| compound | space group | system | method | result |
|---|---|---|---|---|
| V2Ti2S5Se3 | Pm | on the lattice of V2Sn2S5Se3 | PBEsol+DMFT | γel 76.64 mJ/(mol K²) |
| K2CuCl3 | Pnma | - | r2SCAN+rVV10 | molar heat capacity at constant volume at 50 K 59.4 J/(mol K); molar heat capacity at constant volume at 100 K 109.8 J/(mol K); molar heat capacity at constant volume at 200 K 137.4 J/(mol K); molar heat capacity at constant volume at 298 K 144.0 J/(mol K); molar heat capacity at constant volume at 600 K 148.2 J/(mol K); molar heat capacity at constant volume at 1000 K 149.4 J/(mol K) |
| HfTiMo2N4 | C2/m | - | PBEsol+DMFT | γel 9.488 mJ/(mol K²) |
| La2NbIr4Ge3 | P-4m2 | - | r²SCAN | E_above_hull 15 meV per atom; atomisation energy per atom 6.29 eV/atom; DOS at the Fermi level 0.73 per eV per atom; unrenormalized Sommerfeld coefficient γ0 17.2 mJ/(mol K²); density 11.83 g/cm3; spin-orbit-corrected formation energy per atom -0.839 eV/atom |